| crystal | space group | method | result | experimental value |
|---|---|---|---|---|
| NaEuO(SO4) | Cmme | r²SCAN | mass per unit volume 4.45 g/cm³; E_compound − E_competing phases 109 meV per atom; E_coh 4.75 eV/atom; density of states at the Fermi level 0.12 per eV per atom | - |
| Cs₃V₇O₁₆ | No. 2 | r²SCAN+U | mass per unit volume 3.44 g/cm³; E_compound − E_competing phases 32 meV per atom | - |
| SrBi | No. 194 | r²SCAN | mass per unit volume 6.19 g/cm³; E_compound − E_competing phases -11 meV per atom; E_coh 3.06 eV/atom; density of states at the Fermi level 0.29 per eV per atom | - |
| tetragonal CsTcO₄ | - | GGA-PBEsol | mass per unit volume 3.89 g/cm³ | - |
| MgIn₂S₄ | No. 156 | r²SCAN | mass per unit volume 3.73 g/cm³; E_compound − E_competing phases 79 meV per atom; E_coh 3.58 eV/atom | MgIn2S4 (spinel, Fd-3m): density 4.132 g/cm³ (X-ray density) |
| MnRhGe | No. 62 | GGA-PBE | mass per unit volume 8.66 g/cm³; E_compound − E_competing phases 33 meV per atom; E_coh 4.78 eV/atom; density of states at the Fermi level 0.43 per eV per atom | - |
| Rb4SnCl6 | R-3c | r²SCAN+rVV10 | mass per unit volume 3.14 g/cm³; E_compound − E_competing phases 16 meV per atom; E_coh 3.34 eV/atom | - |
| barite-type BaBeF₄ | - | r²SCAN | mass per unit volume 4.49 g/cm³; E_compound − E_competing phases -98 meV per atom; E_coh 5.50 eV/atom | - |
| InAl₂P₂As | No. 119 | GGA-PBEsol | mass per unit volume 3.709 g/cm³; ⟨dNN⟩ 2.422 Å; length of lattice vector a 4.011 Å; unit-cell edge length c 17.01 Å; average distance from the In site to its 4 nearest neighbors 2.529 Å | - |
| BaRuO₅ | No. 155 | r²SCAN+rVV10 | mass per unit volume 5.31 g/cm³; E_coh 4.78 eV/atom | - |
| KSm₂Hg₂Tl | No. 123 | r²SCAN | mass per unit volume 8.74 g/cm³; density of states at the Fermi level 0.604 per eV per atom | - |
| PbSe₂F₁₀ | No. 115 | r²SCAN | mass per unit volume 4.48 g/cm³; E_compound − E_competing phases 49 meV per atom; E_coh 3.22 eV/atom | - |